antiperovskite Co3CuN by GGA-PBEsol => majority-spin plasma energy 3.0 eV, majority-spin electronic density of states N_↑(E_F) 0.20 per eV per atom, e–ph coupling parameter λ_maj of majority-spin electrons 0.71, electron–phonon transport coupling constant λ_tr for majority-spin carriers 0.65, ω_p for minority-spin electrons 2.0 eV, minority-spin density of states at the Fermi level 2.04 per eV per atom
PtIn5 in P21/m by r2SCAN+SOC => calculated VBM–CBM gap 0.0 eV
monoclinic KPuGeSe4 in No. 4 by r2SCAN+rVV10 => EFG V_zz (K) 0.85 ×10²¹ V/m², asymmetry parameter of the electric field gradient at K 0.22, magnitude of C_Q(K) 1.24 MHz, maximum potassium nuclear quadrupole resonance (NQR) frequency 0.624 MHz, EFG V_zz (Ge) -1.76 ×10²¹ V/m², asymmetry parameter of the electric field gradient at Ge 0.77
monoclinic Sr6AgIn in No. 12 by r²SCAN => DOS within ~0.4 eV of E_F 0.922 states/eV per atom
cubic Cs2PCl7 in No. 225 by r2SCAN+rVV10 => volume per atom 28 Å³/atom
monoclinic Ba2CuTeO6 in No. 12 by r2SCAN+U (remark: the highest polar mode's) => TO phonon frequency at Γ 711 cm^-1
Ta5GaSn2 in I4/mcm by r²SCAN => second-largest principal plasma energy ħω_p as a fraction of the largest 0.64, flat-surface solar absorptance 45 %, visible light transmittance of a film 200 nm thick 0.00 %, Q_LSP (−ε′/ε″) at 555 nm 0.00, R at 555 nm 51 %, absolute reflectance anisotropy between polarizations at 555 nm 2 points
hexagonal K3LiIr2O9 in No. 194 by r²SCAN => largest sphere-integrated spin magnetic moment 0.55 μB, energy of the lowest competing magnetic order relative to the lowest altermagnetic order -59 meV per magnetic atom
orthorhombic BaLaAgTe2Se in No. 63 by r2SCAN+rVV10 => elastic stiffness C11 76.4 GPa, elastic stiffness C12 30.6 GPa, elastic stiffness C13 23.4 GPa, elastic stiffness C22 60.7 GPa, elastic stiffness C23 28.4 GPa, elastic stiffness C33 81.2 GPa
trigonal CrNb3C2N2 in No. 156 by MACE-MPA-0 (machine-learned potential) => formation energy from the elements -0.4 eV/atom
orthorhombic TaVO4 in No. 65 by r2SCAN+U => average QTAIM atomic volume of Ta 9.0 Å3, average QTAIM atomic volume of V 8.0 Å3, average QTAIM atomic volume of O 12.4 Å3
scheelite rubidium perrhenate(001) surface, 6.5 Å thick by GGA-PBEsol => E_vac − E_VBM 7.5 eV
monoclinic AuCl3 (gold trichloride) in No. 14, +3% shear deformation between [001] and [010] by r2SCAN+D3(BJ) => average nearest-neighbor distance 2.283 Å, minimum distance from Au to its nearest neighbors 2.256 Å, longest Au–X distance (X = first-shell neighbor) 2.357 Å
monoclinic ordered K0.5Li1.5PaS3 in No. 12 by r²SCAN => energy above the ground-state hull 77 meV/atom, cohesive energy 4.69 eV/atom, calculated density 4.05 g/cc, formation energy with SOC -1.670 eV/atom
tetragonal ZrTi2Ru3 in No. 123 by r²SCAN => shear modulus μ 101 GPa, modulus of elasticity 263 GPa, Poisson's ratio ν 0.30, calculated density 8.82 g/cc, bulk modulus (K) 214 GPa, universal elastic anisotropy (A_U) 0.43
rhombohedral BaHfS3 (barium hafnium sulfide) in No. 148 by r2SCAN+rVV10 => shortest Hf–S distance 2.53 Å, shortest Ba–S distance 3.08 Å